Simulation summary

* otavite (CdCO3) (R-3c): PET-MAD-S 1.6 (machine-learned potential) unit cell volume (hexagonal axes) 344.7 Å³, number of atoms in the cell 30